formula & space group & theory & remark & result \\
\hline
rhombohedral calcium tantalum nitride CaTaN₂ & R3̄m, No. 166 & hybrid DFT (HSE06) & without LO-TO splitting & highest optical phonon frequency at Γ 645 cm-1 \\
orthorhombic Y₆Rh₅Cu intermetallic & Cmmm, No. 65 & DFT (r2SCAN) & - & bulk modulus K 108 GPa \\